Simulation summary

Within r2SCAN+rVV10, cubic Xe(100) covered by tetragonal Sr2Nb5O9(001) (remark: this method failed a lab check: work of separation) is found to have a work of separation of 0.32 J/m².